Computed values

According to r2SCAN, MnAuAl [P4/mmm] has a C_abs/V of a small sphere in water (400–700 nm) of 20 μm²/μm³ and a C_abs/V of a small sphere in water (700–1350 nm) of 5.1 μm²/μm³.